Computed values

NaSi2N3 in Cmc21 was studied in r²SCAN, where its bulk modulus equals 200 GPa.
the (011̄2) SrCaF₄ surface in R3̄m (top layer 2 F, then SrCa) was studied in r²SCAN, where its surface energy equals 0.43 J/m².
Within optB88-vdW, InAuAs₂ in C2/m (+1.6% biaxial strain in the (001) plane) is found to have a density of states within about 0.2 eV of the Fermi level of 0.252 states/eV per atom and a mean Fermi velocity of 8.516 10⁵ m/s.
HfSn₂GeO₈ in Cmm2 was studied in MACE-MPA-0 (machine-learned potential), where its lowest optical phonon at the zone centre (negative if imaginary) equals 106.7 cm⁻¹.
Mg₂Lu₃In in Cmmm was studied in MACE-MPA-0 (machine-learned potential), where its shear modulus (Hill average) equals 23.93 GPa, its Young's modulus (Hill average) equals 62.09 GPa, its Poisson's ratio (Hill average) equals 0.297, its longitudinal speed of sound in a polycrystal equals 3.341 km/s, its transverse speed of sound in a polycrystal equals 1.793 km/s and its elastic Debye temperature equals 202.3 K.
Within PBEsol+DMFT, NbFeIrNi in Pmmm is found to have a largest lasting moment of a d shell in the paramagnet of 1.010 μB, a largest instantaneous moment of a d shell of 1.993 μB and a mass enhancement of the quasiparticles of 2.080.
Within HSE06, TiNiB in Cmcm is found to have a density of states within about 0.2 eV of the Fermi level of 0.384 states/eV per atom.
SrCa₂Ga₃ in Cmmm was studied in r²SCAN, where its field gradient Vzz (Sr) equals -1.10 ×10²¹ V/m², its field gradient's asymmetry (Sr) equals 0.27, its quadrupole coupling size (Sr) equals 8.13 MHz, its highest NQR line (Sr) equals 1.35 MHz, its field gradient Vzz (Ca) equals 0.33 ×10²¹ V/m² and its field gradient's asymmetry (Ca) equals 0.16.
Ag substituting for Co in Co2FeAl in Fm-3m (6.25% Ag) was studied in BEEF-vdW, where its density of states within about 0.4 eV of the Fermi level equals 0.488 states/eV per atom, its spin polarisation near the Fermi level equals -20.37 %, its net spin moment of the cell equals 40.25 μB and its largest spin moment on one atom equals 2.794 μB.
Within r2SCAN+rVV10, MgCd₇Te₈ in F4̄3m is found to have a formation energy of -0.58 eV per atom.
ScMgPt2Al in I-4m2 was studied in optPBE-vdW, where its lowest optical phonon at the zone centre (negative if imaginary) equals 82.42 cm⁻¹.
Within r²SCAN, Al₇Ta₁₆NbO₄₈ in Cmmm is found to have a largest atomic moment of 0.19 μB and a magnetisation of 0.00 T.
FeCo₁₄Ir in Amm2 was studied in r²SCAN, where its net magnetic moment equals 1.79 μB per atom.
Ca₂VO₃ in C2/m was studied in MACE-MPA-0 (machine-learned potential), where its shear modulus (Hill average) equals 84.39 GPa, its Young's modulus (Hill average) equals 206.4 GPa, its Poisson's ratio (Hill average) equals 0.223, its longitudinal speed of sound in a polycrystal equals 7.798 km/s, its transverse speed of sound in a polycrystal equals 4.655 km/s and its elastic Debye temperature equals 657.0 K.
C₁₄H₁₆CuN₄O₅ in P1̄ was studied in r2SCAN+rVV10, where its volume equals 9.8 Å³ per atom.
Ba2RhPtIn6 in Immm was studied in r²SCAN, where its interband ε2 (3 eV) equals 11 and its interband ε2 (5 eV) equals 4.3.
the MgS₁₋ₓSeₓ (x = 0.5)–Zn₀.₉₃₇₅Cd₀.₀₆₂₅S₀.₁₂₅Se₀.₈₇₅ heterointerface (substrate: ZnSe(001)) was studied in HSE06 + SOC, where its electron barrier from the first layer into the second equals -0.520 eV, its hole barrier from the first layer into the second equals -0.983 eV, its calculated first layer's gap equals 3.801 eV and its calculated second layer's gap equals 2.298 eV.
Within r²SCAN, BaPt2Zn2 in I4/mmm is found to have a permittivity at 633 nm (ε1) of -0.53 and a permittivity at 633 nm (ε2) of 14.
Within r2SCAN shifted to the HSE06 gap, KLiZn₂O₃ in P4₂/mnm is found to have a refractive index at long wavelengths of 1.79, an electronic permittivity of 3.22, a refractive index at 589 nm of 1.84, a birefringence at long wavelengths of 0.006, a birefringence at 589 nm of 0.008 and a Abbe number of 24.
Within r²SCAN, TaNb₂Au in P4mm is found to have a states at the Fermi level of 0.82 per eV per atom.
Within r²SCAN, Ta₂NiZn₃ in P6₃/mmc is found to have a plasma frequency of 3.11 eV, a rms Fermi velocity of 2.87 ×10⁵ m/s, a resistivity times mean free path of 16.8 ×10⁻¹⁶ Ω m², a lowest plasma frequency of 3.05 eV, a highest plasma frequency of 3.21 eV and a resistivity times mean free path along best axis of 15.1 ×10⁻¹⁶ Ω m².
Ga₃AlN₄ in P4̄3m was studied in r²SCAN, where its highest polar longitudinal frequency equals 792 cm-1.
P-type carriers in BiAsS₃ in Pnma was studied in r2SCAN + SOC (remark: The undoped crystal's own electrons and holes change the coefficient by 10 μV/K or more up to 10¹⁹ per cm³ at 900 K, and the second set's often at heavier doping and lower temperature too. Those values hang on the gap, and on giving electrons and holes the same relaxation time. r2SCAN usually makes a gap too narrow. HSE06 gives these bands a gap of 1.29 eV), where its Seebeck coefficient at 600 K (doping 1e+18 per cm³) equals 704 μV/K, its Seebeck coefficient at 600 K (doping 1e+19 per cm³) equals 508 μV/K, its Seebeck coefficient at 600 K (doping 1e+20 per cm³) equals 312 μV/K and its Seebeck coefficient at 600 K (doping 1e+21 per cm³) equals 125 μV/K.
Within r2SCAN shifted to the HSE06 gap, CaZrSiO₅ in C2/c is found to have a refractive index at long wavelengths of 1.80, an electronic permittivity of 3.24, a refractive index at 589 nm of 1.82, a birefringence at long wavelengths of 0.066, a birefringence at 589 nm of 0.072 and a Abbe number of 49.